DFT results

Formula, Theory, Remark, φBn [eV], φBp [eV]
1L-HfS2/osmium (0001) interface, r2SCAN+rVV10 with HSE06 band edges, "this method failed a lab check: a barrier's change between two contacts, against spectra", 0.423, 1.631